{"compound": "trigonal V4As2CN", "space_group": "P-3m1", "method": "PET-OMAD-S (machine-learned potential)", "formation energy [eV/atom]": -0.77}
{"compound": "trigonal PmPdSbO6", "space_group": "P-31c", "method": "DFT (r2SCAN)", "remark": "4f levels left out", "theoretical least direct gap [eV]": 2.24, "theoretical band gap with spin-orbit coupling [eV]": 2.23, "theoretical least direct gap with spin-orbit coupling [eV]": 2.24}
{"compound": "chromium germanium carbide MAX phase", "method": "DFT (PBE)", "spin moment of Cr [μB]": 0.74}
{"compound": "trigonal RbCrMo2O8", "space_group": "P-3m1", "method": "r2SCAN+U", "net magnetic moment [μB/atom]": 0.00}